Simulation summary

| formula | space group | method | average atomic basin volume of vanadium from Bader analysis [Å^3] | average atomic basin volume of tungsten from Bader analysis [Å^3] | average atomic basin volume of molybdenum from Bader analysis [Å^3] |
|---|---|---|---|---|---|
| VW4Mo3 | Immm | r²SCAN | 10.4 | 16.7 | 15.5 |